Calculated properties

Compound, Symmetry, Method, Remark, Net magnetic moment [μB/atom], experiment
Fe2O3, "R-3c, no. 167", WC, -, 0.4, "Fe2O3 (phase not stated): saturation moment per atom 0.48 μB (saturation moment at 0 K, printed per Fe atom, ferromagnetic form)"
Sr2Ti2O5, Cc, r2SCAN+U, -, 0.2, -
Be2MnF6, "C2/c, no. 15", r2SCAN+U, -, 0.6, -
Cs2RbNpBr6, "P2_1/c, no. 14", r2SCAN+rVV10, -, 0.4, -
CoAgInSe3, Cm, TASK, not the ground state, 0.5, -
Ca2LaNi9, "R-3m, no. 166", DFT (r2SCAN), -, 0.2, -
Cr2Rh5Ge, "Pbam, no. 55", DFT (r2SCAN), -, 0.5, -
Al2(SeO4)3, "R-3, no. 148", DFT (r2SCAN), -, 0.0, -